Simulation summary

With DFT-r2SCAN, we obtain for PdGaSi in F-43m a mean atoms-in-molecules (AIM) basin volume for Pd of 19.3 Å³, a mean atoms-in-molecules (AIM) basin volume for Ga of 14.1 Å³ and a mean atoms-in-molecules (AIM) basin volume for Si of 16.3 Å³. With r²SCAN+U, we obtain for Cu2AsO4 in P-1 a mean atoms-in-molecules (AIM) basin volume for Cu of 12.9 Å³, a mean atoms-in-molecules (AIM) basin volume for As of 7.5 Å³ and a mean atoms-in-molecules (AIM) basin volume for O of 13.7 Å³. With DFT-r2SCAN, we obtain for Hf2Ir2Al in Immm a mean atoms-in-molecules (AIM) basin volume for Hf of 13.8 Å³, a mean atoms-in-molecules (AIM) basin volume for Ir of 26.9 Å³ and a mean atoms-in-molecules (AIM) basin volume for Al of 7.2 Å³. With DFT-r2SCAN, we obtain for TiNb7 in I4/mmm a mean atoms-in-molecules (AIM) basin volume for Ti of 12.1 Å³ and a mean atoms-in-molecules (AIM) basin volume for Nb of 18.7 Å³. With r²SCAN+rVV10, we obtain for Y6ScTe8 in Fm-3m a mean atoms-in-molecules (AIM) basin volume for Y of 16.9 Å³, a mean atoms-in-molecules (AIM) basin volume for Sc of 12.9 Å³ and a mean atoms-in-molecules (AIM) basin volume for Te of 42.4 Å³. Calculations on Ca2La3Ru in Immm with DFT-r2SCAN yield a mean atoms-in-molecules (AIM) basin volume for Ca of 36.9 Å³, a mean atoms-in-molecules (AIM) basin volume for La of 40.8 Å³ and a mean atoms-in-molecules (AIM) basin volume for Ru of 32.6 Å³. Calculations on MoNiPt6 in C2/m with DFT-r2SCAN yield a mean atoms-in-molecules (AIM) basin volume for Mo of 11.9 Å³, a mean atoms-in-molecules (AIM) basin volume for Ni of 10.3 Å³ and a mean atoms-in-molecules (AIM) basin volume for Pt of 16.0 Å³. With DFT-r2SCAN, we obtain for Pb4Sn2Ta2O13 in Imm2 a mean atoms-in-molecules (AIM) basin volume for Pb of 21.8 Å³, a mean atoms-in-molecules (AIM) basin volume for Sn of 9.9 Å³, a mean atoms-in-molecules (AIM) basin volume for Ta of 9.0 Å³ and a mean atoms-in-molecules (AIM) basin volume for O of 13.5 Å³. Calculations on Ra3MnThS6 in R-3c with r²SCAN+rVV10 yield a mean atoms-in-molecules (AIM) basin volume for Ra of 30.2 Å³, a mean atoms-in-molecules (AIM) basin volume for Mn of 11.7 Å³, a mean atoms-in-molecules (AIM) basin volume for Th of 22.1 Å³ and a mean atoms-in-molecules (AIM) basin volume for S of 30.6 Å³. Calculations on alpha-(O2)AuF6 with r²SCAN+rVV10 yield a mean atoms-in-molecules (AIM) basin volume for Au of 11.2 Å³, a mean atoms-in-molecules (AIM) basin volume for O of 10.6 Å³ and a mean atoms-in-molecules (AIM) basin volume for F of 13.5 Å³. With DFT-r2SCAN, we obtain for La8Ir5Pd in I-4 a mean atoms-in-molecules (AIM) basin volume for La of 22.6 Å³, a mean atoms-in-molecules (AIM) basin volume for Ir of 31.5 Å³ and a mean atoms-in-molecules (AIM) basin volume for Pd of 29.6 Å³. Calculations on C14H24N2O16S2 in P-1 with r²SCAN+rVV10 yield a mean atoms-in-molecules (AIM) basin volume for C of 9.5 Å³, a mean atoms-in-molecules (AIM) basin volume for H of 3.0 Å³, a mean atoms-in-molecules (AIM) basin volume for O of 17.4 Å³, a mean atoms-in-molecules (AIM) basin volume for N of 11.9 Å³ and a mean atoms-in-molecules (AIM) basin volume for S of 5.1 Å³. With DFT-r2SCAN, we obtain for Ni2Bi3 in R-3c a mean atoms-in-molecules (AIM) basin volume for Ni of 14.3 Å³ and a mean atoms-in-molecules (AIM) basin volume for Bi of 27.4 Å³. Calculations on Pr5Mg41 in I4/m with DFT-r2SCAN yield a mean atoms-in-molecules (AIM) basin volume for Pr of 29.2 Å³ and a mean atoms-in-molecules (AIM) basin volume for Mg of 23.1 Å³. With DFT-r2SCAN, we obtain for Y2MnGa10 in I4/mmm a mean atoms-in-molecules (AIM) basin volume for Y of 17.3 Å³, a mean atoms-in-molecules (AIM) basin volume for Mn of 13.6 Å³ and a mean atoms-in-molecules (AIM) basin volume for Ga of 19.4 Å³. Calculations on Na3Br2Cl in Immm with r²SCAN+rVV10 yield a mean atoms-in-molecules (AIM) basin volume for Na of 9.3 Å³, a mean atoms-in-molecules (AIM) basin volume for Br of 40.9 Å³ and a mean atoms-in-molecules (AIM) basin volume for Cl of 36.1 Å³. Calculations on Zn2V4O9 in P-1 with r²SCAN+U yield a mean atoms-in-molecules (AIM) basin volume for Zn of 8.7 Å³, a mean atoms-in-molecules (AIM) basin volume for V of 7.4 Å³ and a mean atoms-in-molecules (AIM) basin volume for O of 11.5 Å³. With r²SCAN+rVV10, we obtain for C6H4BCl3N2Se in C2/m a mean atoms-in-molecules (AIM) basin volume for C of 10.4 Å³, a mean atoms-in-molecules (AIM) basin volume for H of 6.1 Å³, a mean atoms-in-molecules (AIM) basin volume for B of 2.1 Å³, a mean atoms-in-molecules (AIM) basin volume for N of 14.3 Å³, a mean atoms-in-molecules (AIM) basin volume for Se of 21.9 Å³ and a mean atoms-in-molecules (AIM) basin volume for Cl of 30.1 Å³. Calculations on C12H7Cl4NO2S in P-1 with r²SCAN+rVV10 yield a mean atoms-in-molecules (AIM) basin volume for C of 10.4 Å³, a mean atoms-in-molecules (AIM) basin volume for H of 5.7 Å³, a mean atoms-in-molecules (AIM) basin volume for O of 16.9 Å³, a mean atoms-in-molecules (AIM) basin volume for N of 13.8 Å³, a mean atoms-in-molecules (AIM) basin volume for S of 5.5 Å³ and a mean atoms-in-molecules (AIM) basin volume for Cl of 30.4 Å³. With DFT-r2SCAN, we obtain for AcNpO4(OH)2 in P-1 a mean atoms-in-molecules (AIM) basin volume for Ac of 22.7 Å³, a mean atoms-in-molecules (AIM) basin volume for Np of 13.4 Å³, a mean atoms-in-molecules (AIM) basin volume for O of 16.3 Å³ and a mean atoms-in-molecules (AIM) basin volume for H of 2.0 Å³. Calculations on CaLu2O4 in Fd-3m with DFT-r2SCAN yield a mean atoms-in-molecules (AIM) basin volume for Ca of 14.0 Å³, a mean atoms-in-molecules (AIM) basin volume for Lu of 11.9 Å³ and a mean atoms-in-molecules (AIM) basin volume for O of 16.7 Å³. Calculations on Sr3PdIrO6 in C2/c with DFT-r2SCAN yield a mean atoms-in-molecules (AIM) basin volume for Sr of 16.2 Å³, a mean atoms-in-molecules (AIM) basin volume for Pd of 17.3 Å³, a mean atoms-in-molecules (AIM) basin volume for Ir of 11.8 Å³ and a mean atoms-in-molecules (AIM) basin volume for O of 13.1 Å³. With DFT-r2SCAN, we obtain for Ce3Ni2Si8 in Cmmm a mean atoms-in-molecules (AIM) basin volume for Ce of 19.9 Å³, a mean atoms-in-molecules (AIM) basin volume for Ni of 14.6 Å³ and a mean atoms-in-molecules (AIM) basin volume for Si of 17.2 Å³. With DFT-r2SCAN, we obtain for ZnAlF6 in R-3 a mean atoms-in-molecules (AIM) basin volume for Zn of 7.5 Å³, a mean atoms-in-molecules (AIM) basin volume for Al of 3.0 Å³ and a mean atoms-in-molecules (AIM) basin volume for F of 12.9 Å³. Calculations on ScPuSe2 in R-3m with DFT-r2SCAN yield a mean atoms-in-molecules (AIM) basin volume for Sc of 11.4 Å³, a mean atoms-in-molecules (AIM) basin volume for Pu of 22.6 Å³ and a mean atoms-in-molecules (AIM) basin volume for Se of 28.7 Å³. With DFT-r2SCAN, we obtain for Sr3HfRuO7 in I4mm a mean atoms-in-molecules (AIM) basin volume for Sr of 16.8 Å³, a mean atoms-in-molecules (AIM) basin volume for Hf of 9.3 Å³, a mean atoms-in-molecules (AIM) basin volume for Ru of 10.5 Å³ and a mean atoms-in-molecules (AIM) basin volume for O of 13.9 Å³. With DFT-r2SCAN, we obtain for Pt7Ag5 in Pmm2 a mean atoms-in-molecules (AIM) basin volume for Pt of 16.7 Å³ and a mean atoms-in-molecules (AIM) basin volume for Ag of 14.9 Å³. With DFT-r2SCAN, we obtain for TiVW4 in C2/m a mean atoms-in-molecules (AIM) basin volume for Ti of 9.6 Å³, a mean atoms-in-molecules (AIM) basin volume for V of 10.8 Å³ and a mean atoms-in-molecules (AIM) basin volume for W of 18.1 Å³. Calculations on Hf4CoAg in P4/mmm with DFT-r2SCAN yield a mean atoms-in-molecules (AIM) basin volume for Hf of 18.4 Å³, a mean atoms-in-molecules (AIM) basin volume for Co of 18.4 Å³ and a mean atoms-in-molecules (AIM) basin volume for Ag of 23.0 Å³. Calculations on ThNiSi3 in Cmmm with DFT-r2SCAN yield a mean atoms-in-molecules (AIM) basin volume for Th of 21.1 Å³, a mean atoms-in-molecules (AIM) basin volume for Ni of 14.1 Å³ and a mean atoms-in-molecules (AIM) basin volume for Si of 17.2 Å³. Calculations on Ta3Mn8Zn in P3m1 with DFT-r2SCAN yield a mean atoms-in-molecules (AIM) basin volume for Ta of 16.3 Å³, a mean atoms-in-molecules (AIM) basin volume for Mn of 13.0 Å³ and a mean atoms-in-molecules (AIM) basin volume for Zn of 13.9 Å³. Calculations on LaMgGa3 in I-4m2 with DFT-r2SCAN yield a mean atoms-in-molecules (AIM) basin volume for La of 24.3 Å³, a mean atoms-in-molecules (AIM) basin volume for Mg of 6.7 Å³ and a mean atoms-in-molecules (AIM) basin volume for Ga of 25.0 Å³.